HSE06 with spin-orbit coupling run on HfAl₄C₄ in P3̄m1, #164 finished: E_inv (HSE06, negative for inverted bands) = 0.56 eV, energy gap E_g from HSE06 with spin-orbit interaction = 0.00 eV, HSE06 topologically non-trivial gap = 0.00 eV